formula  space group  theory  remark  zone-center TO phonon frequency [cm^-1]
spinel ZnCr2S4  Fd-3m, cubic  PBE0  the highest polar mode's  384